With r2SCAN+U, we obtain for trigonal CrCmTeO6 [P-31c, No. 163] a mean atoms-in-molecules (AIM) basin volume for Cr of 7.7 Å3, a Bader basin volume averaged over Cm sites of 17.8 Å3, a mean atoms-in-molecules (AIM) basin volume for Te of 8.4 Å3 and a mean atoms-in-molecules (AIM) basin volume for O of 13.7 Å3.
With r2SCAN, we obtain for TiNb2Pd [F-43m] a density of states at the Fermi energy of 0.54 per eV per atom.
Calculations on a lanthanum dopant on a barium site in rhombohedral Ba2MgB6O12 [R-3, No. 148] with r2SCAN with HSE06 band edges yield an E_ZPL (hole capture, initial charge -1) of 4.98 eV, a reorganisation energy λ for hole capture by a centre of charge -1 of 2.24 eV, a ⟨ħω⟩ (h⁺ capture, initial q = -1) of 92 meV, a classical hole capture barrier (q = -1) of 0.84 eV, a PL band maximum ħω_max for radiative capture of a VBM hole in charge state -1 of 2.74 eV and a PL FWHM (300 K, hole capture, initial charge -1) of 1.10 eV.
Calculations on platinum with r2SCAN, with independent particles yield a film extinction coefficient at 365 nm of 3.29 and an optical constant n of the film at a wavelength of 365 nm of 1.41.
Calculations on Bi2Cu2O2SeS [P4mm] with r2SCAN (remark: signs depend on the cell's orientation) yield a r33^el of 0.19 pm/V, a r13^el of -0.03 pm/V and a r51^el of -0.03 pm/V.
With r2SCAN, we obtain for cubic hafnium germanide HfGe [Fm-3m, No. 225] an imaginary dielectric function ε2 (interband only) at 0.5 eV of 40, an imaginary dielectric function ε2 (interband only) at 0.75 eV of 34, an imaginary dielectric function ε2 (interband only) at 1 eV of 26, an imaginary dielectric function ε2 (interband only) at 1.25 eV of 22, an imaginary dielectric function ε2 (interband only) at 1.5 eV of 21 and an imaginary dielectric function ε2 (interband only) at 2 eV of 18.
Calculations on a neutral sulfur-on-tin antisite in monoclinic Ag2CdSnS2Se2 [C2, No. 5] (32-atom supercell) with r2SCAN yield an average outward displacement of the defect's nearest neighbors of -0.023 Å and a maximum host-atom displacement of 0.353 Å.
With r2SCAN+DMFT at 600 K with a fixed double counting, paramagnetic, we obtain for cubic intermetallic Ti3Mn [Fm-3m, No. 225] (double counting: fixed, bands: r2scan, kelvin: 600) a band gap of the paramagnetic state from DMFT of 0.0 eV, a m*/m_band (DMFT) of 1.30, a Sommerfeld constant per formula unit calculated within DMFT of 23.6 mJ/(mol K²), a largest screened local moment along one axis from paramagnetic DMFT of 0.50 Bohr magnetons and a largest single-axis instantaneous local moment from dynamical mean-field theory of 2.12 Bohr magnetons.
Calculations on CdSe (100) [F-43m] on InP (100) [F-43m], lattice match 2 with HSE06 (remark: this method missed its lab check) yield a conduction-band edge of CdSe above that of InP of -0.16 eV.
Calculations on P-3m1 CaMg2As2(10-11) on P41212 SiO2(100) with r2SCAN+rVV10 with HSE06 band edges yield a valence-band edge of CaMg2As2 above that of SiO2 of 4.26 eV and a conduction-band edge of CaMg2As2 above that of SiO2 of -1.45 eV.
Calculations on a germanium dopant on a sulfur site in zincblende zinc(II) sulfide (in the growth limit that most favours this defect) with r2SCAN with HSE06 band edges yield a formation energy E_f of the defect with charge +4 for a Fermi level at the top of the valence band of 0.04 eV, a formation energy E_f of the defect with charge +3 for a Fermi level at the top of the valence band of 0.53 eV, a formation energy E_f of the defect with charge +1 for a Fermi level at the top of the valence band of 1.38 eV, a formation energy E_f of the defect with charge 0 for a Fermi level at the top of the valence band of 2.63 eV, a formation energy E_f of the defect with charge -1 for a Fermi level at the top of the valence band of 4.55 eV and a formation energy E_f of the defect with charge -2 for a Fermi level at the top of the valence band of 7.26 eV.
With Boltzmann equation in r2SCAN, we obtain for Li2MgNb4O8 [P2/m] (temperature: 300, grain: 20) a direction-averaged lattice contribution to the thermal conductivity at 300 K from Boltzmann transport theory at the r2SCAN level of 17.56 W/mK, a minimum over directions of the lattice thermal conductivity κl at 300 K from r2SCAN Boltzmann transport of 5.50 W/mK, a lattice thermal conductivity anisotropy ratio κ_max/κ_min at 300 K (BTE, r2SCAN) of 4.75, a r2SCAN BTE mode-averaged phonon linewidth normalized by frequency at 300 K of 1.35 %, a relative coherence contribution to the lattice thermal conductivity at 300 K (BTE, r2SCAN) of 2.12 % and a mean phonon thermal conductivity κph at 300 K and 20 nm grain size calculated with the r2SCAN functional of 7.6 W/mK.
With r2SCAN, we obtain for La5AuGa2 [I4/mcm] a mean atoms-in-molecules (AIM) basin volume for La of 28.4 Å3, a mean atoms-in-molecules (AIM) basin volume for Au of 38.3 Å3 and a mean atoms-in-molecules (AIM) basin volume for Ga of 29.5 Å3.
Calculations on an iron interstitial in tetragonal zirconium oxide [P42/nmc, No. 137] with r2SCAN with HSE06 band edges (remark: further charges may be stable) yield an emission FWHM at 300 K for electron capture in charge state +3 of 0.63 eV.
With r2SCAN, we obtain for rhombohedral cesium yttrium beryllium fluoride CsYBe2F8 [R32, No. 155] a splitting of the top two valence bands of 0.00 eV.
Calculations on K2CaP2O7 [P21/c] with r2SCAN yield a me* of 0.55 m₀.
Calculations on amorphous Hf72Zr17Ti11 oxide with r2SCAN+rVV10 (remark: a learned potential made the glass) yield a mass per unit volume of 8.200 g cm⁻³, a Young's modulus of 145.264 GPa, an average coordination number of the cations of 6.295, a mean bond length of 2.094 Å and an E_form of -3.676 eV atom⁻¹.
With r2SCAN, we obtain for triclinic IrP2O7 [P-1, No. 2] a cv at 298 K of 0.423 J g⁻¹ K⁻¹.
Calculations on hexagonal yttrium platinum arsenide Y2PtAs2 [P63mc, No. 186] with r2SCAN yield a volume-normalized absorption cross section of a small nanosphere in water (400–700 nm) of 14 μm²/μm³ and a volume-normalized absorption cross section of a small nanosphere in water (700–1350 nm) of 3.5 μm²/μm³.
Calculations on a (100) slab of cubic Co4B6O13 [I-43m, No. 217] (outermost layer half a plane of B, subsurface 2 Co) with r2SCAN+U yield an energy of occupied surface states above the valence band maximum of 0.94 eV and an average surface stress (fxx + fyy)/2 (positive in tension) of -1.1 N/m.
With r2SCAN, we obtain for 6H-Ba4Ta2O9 [P63/m, No. 176] a mean αL (1300 K) of 6.7 10⁻⁶/K.
Calculations on O vacancy in Ba2CaUO6 [C2/m] (site 8j at 0.04 0.26 0.31, in the growth that favours it most) with r2SCAN with HSE06 band edges (remark: further charges may be stable) yield a formation energy E_f of the defect with charge +2 for a Fermi level at the top of the valence band of -4.45 eV and a formation energy E_f of the defect with charge +1 for a Fermi level at the top of the valence band of -2.09 eV.
Calculations on β-stannous sulfide with r2SCAN+rVV10 yield a crystal density of 5.23 g cm⁻³, an energy relative to competing phases of 22 meV/atom and a cohesion energy of 3.74 eV atom⁻¹. As measured, SnS (Pnma) has a cohesive energy of 682 kJ/mol (heats of formation). As measured, SnS (herzenbergite, Pnma) has a density of 5.22 g/cm³.
With r2SCAN, we obtain for FeGeOS [Pca21] (at 300 K) a cutoff frequency for 50% of the phonon heat transport in 100 nm grains of 49 cm⁻¹ and a cutoff frequency for 90% of the phonon heat transport in 100 nm grains of 158 cm⁻¹.